Calculated properties

At the r²SCAN level, Hg2ZnCdTe4 [I-42m, no. 121] shows a unit cell volume (16 atoms) of 536.9 Å³ and a volume per atom of 33.55 Å³.
At the GGA-PBEsol level, Mo2S3 [P2_1/m, no. 11] shows a volume of the conventional unit cell (10 atoms) of 159.2 Å³ and a volume per atom of 15.92 Å³.
According to SevenNet-0 (machine-learned potential), CsNaMgCdSb2 [Cm, no. 8] has a cell volume V of 410.9 Å³, a number of formula units Z of 2 and a volume per atom of 34.24 Å³.
At the PET-MAD-S 1.6 (machine-learned potential) level, HfAu4Zn [Cmmm, no. 65] shows a unit cell volume of 210.7 Å³ and a number of formula units Z of 2.
At the r²SCAN level, NbRu6Al5 [Cmmm, no. 65] shows a unit cell volume (24 atoms) of 328.8 Å³.
At the GGA-PBEsol level, CoNi2In3 [P4/mmm, no. 123] shows a cell volume V of 88.79 Å³ and a number of atoms in the cell of 6.
At the r2SCAN+rVV10 level, Cs2NbBr6 [Fm-3m, no. 225] shows a unit cell volume of 1221 Å³ and a number of formula units Z of 4.
According to HSE06, TaAg2Pt2 [Cm, no. 8] has a volume of the conventional unit cell of 162.1 Å³, a number of atoms in the cell of 10 and a volume per atom of 16.21 Å³.
According to PET-MAD-S 1.6 (machine-learned potential), Sn3Mg2SeTe4 [R3m] has a cell volume V (hexagonal axes) of 871.0 Å³ and a number of formula units Z of 3.
At the GGA-PBEsol level, Ag4Sn [R-3m, no. 166] shows a unit-cell volume (hexagonal axes) of 275.1 Å³ and a number of atoms in the cell of 15.
At the r2SCAN+rVV10 level, CsHgPuS3 [Cmcm, no. 63] shows a conventional cell volume of 693.4 Å³, a number of atoms in the cell of 24 and a volume per atom of 28.89 Å³.
At the RPBE level, post-perovskite CaPtO3 shows a volume of the unit cell of 243.2 Å³ and a number of formula units Z of 4.
According to GGA-PBEsol, LiBi [Pm-3m, no. 221] has a unit cell volume of 45.26 Å³ and a number of formula units Z of 1.
At the HSE06 level, Zn2InBi2 [I4/mmm, no. 139] shows a cell volume of 270.2 Å³, a number of atoms in the cell of 10 and a volume per atom of 27.02 Å³.
At the GGA-PBE level, PbVNAs [P3m1] shows a unit cell volume (Z = 1) of 76.41 Å³.
At the LDA level, WPI [P-6m2, no. 187] shows a cell volume V (Z = 2) of 117.8 Å³.